Within r2SCANh, GaTa3N6 (Cmc21) is found to have an electronic permittivity of 9.79, a lowest optical vibration at Γ of 63 cm⁻¹ and a highest vibration at Γ, with the longitudinal shift of 847 cm⁻¹. Cu₃NbTe₂S₂ (Cmm2) was studied in DFT (r2SCAN), where its electronic permittivity equals 7.67, its ionic permittivity equals 0.31, its refractive index equals 2.77, its birefringence equals 0.216, its reflectance below the gap equals 0.220 and its electronic polarisability equals 30.9 Å³ per formula unit. Sr2ZrO4 (Pbam) was studied in hybrid DFT (HSE06), where its electronic permittivity equals 3.61, its refractive index equals 1.90, its birefringence equals 0.078, its reflectance below the gap equals 0.096 and its electronic polarisability equals 11.6 Å³ per formula unit. Within hybrid DFT (HSE06), Ag3MoO3F3 (R3) is found to have an electronic permittivity of 3.83, a refractive index of 1.96, a birefringence of 0.214, a reflectance below the gap of 0.105 and an electronic polarisability of 16.1 Å³ per formula unit. CaC₂ (I4/mmm) was studied in DFT (r2SCAN), where its electronic permittivity equals 3.73, its ionic permittivity equals 5.58, its refractive index equals 1.93, its birefringence equals 0.252, its reflectance below the gap equals 0.101 and its electronic polarisability equals 5.43 Å³ per formula unit. Measurements on it find a refractive index of 1.75 and a size of the birefringence of 0.05 (at 589 nm). MnAs₂O₆ (P3̄1m) was studied in r2SCAN+U and HSE06, where its electronic permittivity equals 3.63, its ionic permittivity equals 7.49, its refractive index equals 1.90, its birefringence equals 0.150, its reflectance below the gap equals 0.097 and its electronic polarisability equals 10.5 Å³ per formula unit. Hf₂Sb₂S₇ (Imm2) was studied in r2SCAN and r2SCAN+rVV10 (remark: has imaginary modes), where its electronic permittivity equals 8.36, its refractive index equals 2.89, its birefringence equals 0.908, its reflectance below the gap equals 0.236, its electronic polarisability equals 47.4 Å³ per formula unit and its highest polar longitudinal frequency equals 382 cm-1. SrAg₂O₂ (I4₁/amd) was studied in DFT (r2SCAN), where its electronic permittivity equals 5.49, its ionic permittivity equals 20.4, its refractive index equals 2.34, its birefringence equals 0.077, its reflectance below the gap equals 0.161 and its electronic polarisability equals 11.9 Å³ per formula unit. SrZr4(PO4)6 (R-3) was studied in DFT (r2SCAN), where its electronic permittivity equals 2.87, its ionic permittivity equals 8.01, its refractive index equals 1.69, its birefringence equals 0.009, its reflectance below the gap equals 0.066 and its electronic polarisability equals 47.4 Å³ per formula unit.